Simulation summary

We ran r²SCAN on ZnC$_2$PH$_6$Cl in P2$_1$/c and found that its electronic permittivity by r2SCAN is 3.13.

We ran r2SCAN+U on BaLaCrTiO$_6$ in F-43m and found that its largest atomic moment is 2.36 μB, its magnetisation is 0.00 T and its lead of parallel spins over the best other order is -21 meV per magnetic atom.